Calculated properties

Fe₂MgCu₃O₈ in C2/m, monoclinic, start: HSE06 by spin-polarised G0W0@HSE06 → margin from the conduction edge up to the lowest empty d level by G0W0 from HSE06 0.00 eV